C₁₀H₁₀HgI₂N₄ (space group P1̄, no. 2) by r²SCAN+rVV10 shifted to the HSE06 gap → refractive index at 589 nm (at 38° from a) 1.86, refractive index at 589 nm (at 35° from b) 2.03, refractive index at 589 nm (at 50° from c) 2.91
VOF (space group P2₁, no. 4) by r²SCAN+U shifted to the HSE06 gap → refractive index at 589 nm (at 38° from a) 2.23, refractive index at 589 nm (along b) 2.30, refractive index at 589 nm (at 38° from c) 2.34